Simulation summary

* cubic AlNi₂O₄ (Fd-3m): MACE-MPA-0 (machine-learned potential) unit cell volume 551.6 Å³, number of formula units Z 8
* cubic Mg₄N₁₂P₆Te (I-43m): r2SCAN cell volume V (Z = 2) 595.2 Å³